Calculated properties

compound; space group; functional; CIELAB lightness L*; CIELAB a*; yellowness (b*); C* (CIELAB color)
ordered Pt3In0.75Al0.25; P4/mmm, No. 123; r2SCAN meta-GGA; 85; -7; 5; 8
Ba5Zn4Ga; P4/mmm, No. 123; r2SCAN meta-GGA; 83; -3; -2; 4
YAu2Zn6; P4/mmm; r2SCAN meta-GGA; 86; -2; 4; 5
TiP-type ZrP; -; r2SCAN meta-GGA; 76; 0.00; 10; 10
TiPt4Zn2Ga; P4/mmm, No. 123; r2SCAN meta-GGA; 76; 1; -3; 3
TlPbIrO4; Imma; r2SCAN meta-GGA; 49; -1; -4; 4
Ta4Nb5In; P4/mmm, No. 123; r2SCAN meta-GGA; 79; 2; 6; 6
SrCaGa2Si2; P6_3/mmc, No. 194; r2SCAN meta-GGA; 72; -4; 1; 4